First-principles data

1. Mg2SnGeN4 (Pc): AFQMC on cohesion (with the RPA's size correction) cohesive energy by AFQMC 4.384 eV per atom, share of the cohesive energy that comes from correlation 47 %
2. rhombohedral BiAlO₃ (R3c): AFQMC on cohesion (with the RPA's size correction) cohesive energy by AFQMC 5.17 eV per atom, share of the cohesive energy that comes from correlation 46 %